First-principles data

- InAs(100) (F-43m)/ZnTe(100) (F-43m) heterostructure, coincidence cell 2: r²SCAN+rVV10 with HSE06 band edges (remark: this method missed its lab check) conduction band offset (InAs relative to ZnTe) -1.88 eV
- ZnSe(110) (F-43m)/InP(110) (F-43m) heterostructure: r²SCAN+rVV10 with HSE06 band edges (remark: this method missed its lab check) conduction band offset (ZnSe relative to InP) 0.52 eV
- MoSe2(0001) (P63/mmc)/Bi2Te3(0001) (R-3m) heterostructure: r²SCAN+rVV10 with HSE06 band edges conduction band offset (MoSe2 relative to Bi2Te3) 1.16 eV
- IrAs3(100) (Im-3)/Cu2ZnGeTe4(001) (I-4) heterostructure: r²SCAN+rVV10 with HSE06 band edges conduction band offset (IrAs3 relative to Cu2ZnGeTe4) 0.96 eV
- Mg2Ge(110) (Fm-3m)/Sr3BiN(110) (Pm-3m) heterostructure: r²SCAN+rVV10 with HSE06 band edges conduction band offset (Mg2Ge relative to Sr3BiN) -0.42 eV
- K3Bi(0001) (P63/mmc)/BP(111)B (F-43m) heterostructure: r²SCAN+rVV10 with HSE06 band edges conduction band offset (K3Bi relative to BP) -1.55 eV